Calculated properties

[LDA] Rb2PdC2 (space group P-3m1): volume of the unit cell (5 atoms) = 123.0 Å³
[r²SCAN+D3(BJ)] TaBTe (space group R-3m): cell volume V (hexagonal axes, 18 atoms) = 300.6 Å³, volume per atom = 16.70 Å³
[GGA-PBEsol] CrTiN2 (space group R-3m): conventional cell volume (hexagonal axes) = 106.1 Å³, number of atoms in the cell = 12
[MACE-MPA-0 (machine-learned potential)] RhMn (space group Pm-3m): unit-cell volume (Z = 1) = 28.30 Å³
[r²SCAN+rVV10] rock-salt TiC (space group Fm-3m): unit cell volume (Z = 4) = 80.64 Å³
[GGA-PBEsol] Nb5Ir4Pd (space group P4/mmm): volume of the conventional unit cell (10 atoms) = 156.1 Å³
[MACE-MPA-0 (machine-learned potential)] MgTiO3 (space group P-1): unit cell volume = 147.3 Å³, number of formula units Z = 2, volume per atom = 14.73 Å³
[r²SCAN+rVV10] GeZr2S3Se3 (space group P3m1): unit cell volume = 208.3 Å³, number of atoms in the cell = 9